First-principles data

We ran r²SCAN on BaBiO3 (Pm-3m) and found that its unit cell volume (Z = 1) is 83.60 Å³ and its volume per atom is 16.72 Å³.

We ran r2SCAN+SOC on Y₃PdAg₂ (P4/mmm, No. 123) and found that its unit cell volume is 137.9 Å³ and its number of formula units Z is 1.

When BaRuO₄ (I4₁/a, No. 88) is calculated with r²SCAN (remark: not the ground state), the unit cell volume is 400.1 Å³ and the number of formula units Z is 4.

We ran r2SCANh on cerium(III) vanadate (CeVO₄) (I4₁/amd, No. 141) and found that its unit cell volume is 353.5 Å³ and its number of atoms in the cell is 24.